First-principles data

Mn2Am2O7 (space group Fd-3m); r2SCAN+U; mean Bader effective charge Q_B of Mn: 1.94 e; mean Bader effective charge Q_B of Am: 2.19 e; mean Bader effective charge Q_B of O: -1.18 e
Ta₂NiS₄ (space group P3̄m1); r2SCAN+rVV10; mean Bader effective charge Q_B of Ni: 0.63 e; mean Bader effective charge Q_B of Ta: 1.69 e; mean Bader effective charge Q_B of S: -1.00 e
HfZr₃As₄ (space group P3m1); r²SCAN; mean Bader effective charge Q_B of Hf: 1.71 e; mean Bader effective charge Q_B of Zr: 1.64 e; mean Bader effective charge Q_B of As: -1.66 e
MgCoCm₂O₆ (space group P2₁/c); r2SCAN+U; mean Bader effective charge Q_B of Mg: 1.75 e; mean Bader effective charge Q_B of Co: 1.68 e; average Bader charge of Cm: 2.13 e; mean Bader effective charge Q_B of O: -1.28 e
HfGeS (space group I4/mmm); r²SCAN; mean Bader effective charge Q_B of Hf: 1.91 e; mean Bader effective charge Q_B of Ge: -0.65 e; mean Bader effective charge Q_B of S: -1.25 e
RuC₄O₄ (space group Ibam); r2SCAN+rVV10; mean Bader effective charge Q_B of Ru: 0.69 e; mean Bader effective charge Q_B of C: 1.00 e; mean Bader effective charge Q_B of O: -1.17 e
Rb₃AuClF (space group P2₁/m); r2SCAN+rVV10; mean Bader effective charge Q_B of Rb: 0.84 e; mean Bader effective charge Q_B of Au: -0.78 e; mean Bader effective charge Q_B of Cl: -0.85 e; mean Bader effective charge Q_B of F: -0.88 e
maximum microcline (KAlSi₃O₈); r²SCAN; mean Bader effective charge Q_B of K: 0.90 e; mean Bader effective charge Q_B of Al: 2.59 e; mean Bader effective charge Q_B of Si: 3.35 e; mean Bader effective charge Q_B of O: -1.69 e